According to LDA, SrLa2HfO6 (space group No. 14) has a conventional cell volume of 293.0 Å³, a number of atoms in the cell of 20 and a volume per atom of 14.65 Å³. At the r²SCAN+rVV10 level, GeBrF (space group No. 19) shows a conventional cell volume of 274.0 Å³ and a number of atoms in the cell of 12. At the PET-OMat-S (machine-learned potential) level, CdPb (space group No. 187) shows a conventional cell volume of 56.53 Å³, a number of atoms in the cell of 2 and a volume per atom of 28.27 Å³. At the r2SCAN level, AgHg2PdF8 (space group No. 10) shows a conventional cell volume (12 atoms) of 183.4 Å³. According to r²SCAN+rVV10, C16H10I2O2 (space group No. 15) has a conventional cell volume (120 atoms) of 1486 Å³. At the optB88-vdW level, In2GaAl2As5 (space group No. 119) shows a conventional cell volume of 524.5 Å³, a number of atoms in the cell of 20 and a volume per atom of 26.22 Å³. At the r²SCAN+rVV10 level, Na3YPa2Se6 (space group No. 12) shows a conventional cell volume (24 atoms) of 614.6 Å³. At the r2SCAN level, Cu3Mn4IrO12 (space group P1) shows a conventional cell volume of 197.6 Å³ and a number of atoms in the cell of 20. At the PET-OMAD-S (machine-learned potential) level, WMoRuIr5 (space group No. 25) shows a conventional cell volume of 113.5 Å³ and a number of atoms in the cell of 8. At the PBE level, SnGeSi2N4 (space group I-4) shows a conventional cell volume (16 atoms) of 206.5 Å³ and a volume per atom of 12.91 Å³. At the PBE level, TaCu (space group R-3m) shows a conventional cell volume (hexagonal axes, Z = 3) of 94.50 Å³. According to r2SCAN, Tl3(SeO3)(OH) (space group R3m) has a conventional cell volume (hexagonal axes) of 541.6 Å³ and a number of formula units Z of 3.